Computed values

| Crystal | Space group | System | Functional | Remark | Result |
|---|---|---|---|---|---|
| Ba3Te2S | P-3m1 | holes | r²SCAN+SOC | - | thermopower at 900 K for a doping level of 1e+18 cm⁻³ 638 uV/K; thermopower at 900 K for a doping level of 1e+19 cm⁻³ 441 uV/K; thermopower at 900 K for a doping level of 1e+20 cm⁻³ 256 uV/K; thermopower at 900 K for a doping level of 1e+21 cm⁻³ 124 uV/K |
| WMo2Te2Se4 | P3m1 | conduction electrons | HSE06+SOC | - | thermopower at 900 K for a doping level of 1e+18 cm⁻³ -312 uV/K; thermopower at 900 K for a doping level of 1e+19 cm⁻³ -314 uV/K; thermopower at 900 K for a doping level of 1e+20 cm⁻³ -181 uV/K; thermopower at 900 K for a doping level of 1e+21 cm⁻³ -105 uV/K |
| Au2AsP2 | C2/m | hole carriers | r²SCAN+SOC | The undoped crystal's own electrons and holes change the coefficient by 10 μV/K or more up to 10²⁰ per cm³ at 300 K, up to 10²⁰ at 600 K and up to 10²⁰ at 900 K, and the second set's often at heavier doping and lower temperature too. Those values, of which some even have their sign reversed, hang on the overlap, and on giving electrons and holes the same relaxation time. r2SCAN can close a real gap. HSE06 gives these bands no gap | thermopower at 900 K for a doping level of 1e+18 cm⁻³ -3 uV/K; thermopower at 900 K for a doping level of 1e+19 cm⁻³ 4 uV/K; thermopower at 900 K for a doping level of 1e+20 cm⁻³ 63 uV/K; thermopower at 900 K for a doping level of 1e+21 cm⁻³ 68 uV/K |
| BaGa2H2 | P-3m1 | electrons | HSE06+SOC | - | thermopower at 900 K for a doping level of 1e+18 cm⁻³ -30 uV/K; thermopower at 900 K for a doping level of 1e+19 cm⁻³ -33 uV/K; thermopower at 900 K for a doping level of 1e+20 cm⁻³ -61 uV/K; thermopower at 900 K for a doping level of 1e+21 cm⁻³ -64 uV/K |
| Ta2Ni3S8 | Pbam | conduction electrons | HSE06+SOC | - | thermopower at 900 K for a doping level of 1e+18 cm⁻³ -600 uV/K; thermopower at 900 K for a doping level of 1e+19 cm⁻³ -481 uV/K; thermopower at 900 K for a doping level of 1e+20 cm⁻³ -285 uV/K; thermopower at 900 K for a doping level of 1e+21 cm⁻³ -98 uV/K |
| SiTe2 (silicon ditelluride) | P21/c | hole carriers | r²SCAN+SOC | The undoped crystal's own electrons and holes change the coefficient by 10 μV/K or more up to 10¹⁸ per cm³ at 900 K, and the second set's often at heavier doping and lower temperature too. Those values hang on the gap, and on giving electrons and holes the same relaxation time. r2SCAN usually makes a gap too narrow. HSE06 gives these bands a gap of 1.17 eV | thermopower at 900 K for a doping level of 1e+18 cm⁻³ 268 uV/K; thermopower at 900 K for a doping level of 1e+19 cm⁻³ 447 uV/K; thermopower at 900 K for a doping level of 1e+20 cm⁻³ 272 uV/K; thermopower at 900 K for a doping level of 1e+21 cm⁻³ 128 uV/K |
| CaGaSn | P63/mmc | conduction electrons | HSE06+SOC | - | thermopower at 900 K for a doping level of 1e+18 cm⁻³ -34 uV/K; thermopower at 900 K for a doping level of 1e+19 cm⁻³ -34 uV/K; thermopower at 900 K for a doping level of 1e+20 cm⁻³ -38 uV/K; thermopower at 900 K for a doping level of 1e+21 cm⁻³ -51 uV/K |
| BaGa2B2O7 | Cmcm | hole carriers | r²SCAN+SOC | - | thermopower at 900 K for a doping level of 1e+18 cm⁻³ 833 uV/K; thermopower at 900 K for a doping level of 1e+19 cm⁻³ 635 uV/K; thermopower at 900 K for a doping level of 1e+20 cm⁻³ 437 uV/K; thermopower at 900 K for a doping level of 1e+21 cm⁻³ 239 uV/K |
| Cu2InAlTe4 | I-42m | holes | HSE06+SOC | - | thermopower at 900 K for a doping level of 1e+18 cm⁻³ 579 uV/K; thermopower at 900 K for a doping level of 1e+19 cm⁻³ 410 uV/K; thermopower at 900 K for a doping level of 1e+20 cm⁻³ 223 uV/K; thermopower at 900 K for a doping level of 1e+21 cm⁻³ 90 uV/K |
| BaCa2PdO5 | Immm | holes | r²SCAN+SOC | The undoped crystal's own electrons and holes change the coefficient by 10 μV/K or more up to 10²⁰ per cm³ at 300 K, up to 10²¹ at 600 K and up to 10²¹ at 900 K, and the second set's often at heavier doping and lower temperature too. Those values, of which some even have their sign reversed, hang on the overlap, and on giving electrons and holes the same relaxation time. r2SCAN can close a real gap. HSE06 gives these bands a gap of 1.29 eV | thermopower at 900 K for a doping level of 1e+18 cm⁻³ -134 uV/K; thermopower at 900 K for a doping level of 1e+19 cm⁻³ -133 uV/K; thermopower at 900 K for a doping level of 1e+20 cm⁻³ -128 uV/K; thermopower at 900 K for a doping level of 1e+21 cm⁻³ -7 uV/K |
| Sr7Zr(BO3)6 | R-3 | hole carriers | r²SCAN+SOC | The holes are so heavy that they may hop rather than move in bands, which the calculation assumes | thermopower at 900 K for a doping level of 1e+18 cm⁻³ 847 uV/K; thermopower at 900 K for a doping level of 1e+19 cm⁻³ 649 uV/K; thermopower at 900 K for a doping level of 1e+20 cm⁻³ 451 uV/K; thermopower at 900 K for a doping level of 1e+21 cm⁻³ 252 uV/K |
| Sr4Nb2O9 | P63/m | hole carriers | r²SCAN+SOC | The holes are so heavy that they may hop rather than move in bands, which the calculation assumes | thermopower at 900 K for a doping level of 1e+18 cm⁻³ 830 uV/K; thermopower at 900 K for a doping level of 1e+19 cm⁻³ 632 uV/K; thermopower at 900 K for a doping level of 1e+20 cm⁻³ 433 uV/K; thermopower at 900 K for a doping level of 1e+21 cm⁻³ 234 uV/K |
| α-diarsenic triselenide | - | hole carriers | r²SCAN+SOC | - | thermopower at 900 K for a doping level of 1e+18 cm⁻³ 694 uV/K; thermopower at 900 K for a doping level of 1e+19 cm⁻³ 498 uV/K; thermopower at 900 K for a doping level of 1e+20 cm⁻³ 302 uV/K; thermopower at 900 K for a doping level of 1e+21 cm⁻³ 124 uV/K |
| NbO2 (niobium(IV) oxide) | P21/c | conduction electrons | r²SCAN+SOC | The undoped crystal's own electrons and holes change the coefficient by 10 μV/K or more up to 10¹⁸ per cm³ at 300 K, up to 10²⁰ at 600 K and up to 10²⁰ at 900 K, and the second set's often at heavier doping and lower temperature too. Those values hang on the gap, and on giving electrons and holes the same relaxation time. r2SCAN usually makes a gap too narrow. HSE06 gives these bands a gap of 0.99 eV | thermopower at 900 K for a doping level of 1e+18 cm⁻³ -149 uV/K; thermopower at 900 K for a doping level of 1e+19 cm⁻³ -154 uV/K; thermopower at 900 K for a doping level of 1e+20 cm⁻³ -191 uV/K; thermopower at 900 K for a doping level of 1e+21 cm⁻³ -172 uV/K |
| AuS | C2/m | electrons | r²SCAN+SOC | The undoped crystal's own electrons and holes change the coefficient by 10 μV/K or more up to 10¹⁸ per cm³ at 600 K and up to 10¹⁹ at 900 K, and the second set's often at heavier doping and lower temperature too. Those values hang on the gap, and on giving electrons and holes the same relaxation time. r2SCAN usually makes a gap too narrow. HSE06 gives these bands a gap of 1.00 eV | thermopower at 900 K for a doping level of 1e+18 cm⁻³ -190 uV/K; thermopower at 900 K for a doping level of 1e+19 cm⁻³ -331 uV/K; thermopower at 900 K for a doping level of 1e+20 cm⁻³ -237 uV/K; thermopower at 900 K for a doping level of 1e+21 cm⁻³ -84 uV/K |
| AgAuP3 | C2/m | conduction electrons | HSE06+SOC | - | thermopower at 900 K for a doping level of 1e+18 cm⁻³ -286 uV/K; thermopower at 900 K for a doping level of 1e+19 cm⁻³ -297 uV/K; thermopower at 900 K for a doping level of 1e+20 cm⁻³ -140 uV/K |